Computed values

formula  space group  theory  result
Cs₂SBr₃I₃  R3m  PBE  unit-cell volume (hexagonal axes, Z = 3) 1113 Å³; volume per atom 41.21 Å³
Pb₄Hg₂S₃Se₃  C2/m  r²SCAN  unit cell volume 627.6 Å³; number of formula units Z 2
Sb₂SO₆  Ccce  SevenNet-l3i5 (machine-learned potential)  unit cell volume (36 atoms) 466.5 Å³; volume per atom 12.96 Å³
Ta₅Nb₇  Cmmm  r²SCAN  volume of the conventional unit cell (Z = 2) 432.5 Å³; volume per atom 18.02 Å³
FeTiTaO₆  P4₂nm  r²SCAN+U  volume of the conventional unit cell (18 atoms) 196.2 Å³
Sn₃GeSi₆  R3m  r²SCAN  cell volume V (hexagonal axes, 30 atoms) 735.7 Å³
Cr₃Sn  Pm-3n  SevenNet-0 (machine-learned potential)  unit cell volume (8 atoms) 106.3 Å³; volume per atom 13.29 Å³
HfZr₂Ni₃Al₃  Amm2  r²SCAN  unit cell volume (18 atoms) 282.6 Å³
Au₈Al  C2/m  EAM (force field)  unit cell volume (18 atoms) 306.0 Å³
ScTaC₂  R-3m  SevenNet-0 (machine-learned potential)  cell volume V (hexagonal axes) 144.7 Å³; number of atoms in the cell 12
ilmenite-type ZnTiO₃  -  rigid-ion Morse (force field)  unit cell volume (hexagonal axes, Z = 6) 310.7 Å³
ZrSnSeTe₃  P3m1  rVV10  unit-cell volume (6 atoms) 187.1 Å³
calcite-type ScBO₃  -  PBEsol  unit cell volume (hexagonal axes, Z = 6) 299.3 Å³
Hg₂ZnSSe₂  Cm  TPSSh  unit-cell volume 315.0 Å³; number of formula units Z 2
Ca2IrO4  I4/mmm  r²SCAN+D3(BJ)  cell volume (Z = 2) 176.3 Å³
Sc₄AlC₂Pb  P-6m2  PBEsol  volume of the conventional unit cell (8 atoms) 142.1 Å³
Ti₂Fe  Cmcm  PBEsol  cell volume V (12 atoms) 164.2 Å³
Ti₂SeS  P-6m2  PBE  cell volume 64.37 Å³; number of formula units Z 1
SrPbTi₂O₆  Pmm2  MACE-MPA-0 (machine-learned potential)  conventional cell volume (Z = 1) 128.5 Å³
LiNbO3-type LiTaO₃  -  r²SCAN+rVV10  unit cell volume (hexagonal axes, Z = 6) 313.3 Å³; volume per atom 10.44 Å³
Ta3Rh2PtAl2Sb  I-4m2  r²SCANh  conventional cell volume (18 atoms) 330.8 Å³; volume per atom 18.38 Å³
cubic double perovskite Ba₂YNbO₆  -  PBEsol  unit-cell volume (40 atoms) 594.0 Å³; volume per atom 14.85 Å³
TiZrO₄  R-3m  PBEsol  volume of the conventional unit cell (hexagonal axes, 18 atoms) 179.0 Å³
C17H15BrO4  P-1  r²SCAN+rVV10  unit cell volume (Z = 2) 740.7 Å³; volume per atom 10.01 Å³
CdZnO2  R3m  PBEsol  unit cell volume (hexagonal axes) 334.0 Å³; number of formula units Z 6
Zn₂GeN₂  P1  r²SCAN  cell volume V 985.6 Å³; number of formula units Z 16; volume per atom 12.32 Å³
Ca₆Ga₂Bi  Immm  r²SCAN  cell volume V (Z = 4) 1135 Å³
BaGd₂Se₃  C2/m  HSE06  cell volume (12 atoms) 332.6 Å³
Ba₂AuZn₃  Fmmm  r²SCAN  unit cell volume 1344 Å³; number of formula units Z 8
GeSiO₄  P-42₁m  PBE  volume of the unit cell (12 atoms) 106.4 Å³
Zr₃Al  Pm-3m  PBE  unit cell volume (4 atoms) 84.04 Å³
Y₂CoAu  Amm2  r²SCAN  unit cell volume 179.0 Å³; number of formula units Z 2; volume per atom 22.38 Å³